Calculated properties

Calculations on ScCaAsF2 in P3m1 with r²SCAN yield a volume of the unit cell of 84.65 Å³ and a number of formula units Z of 1.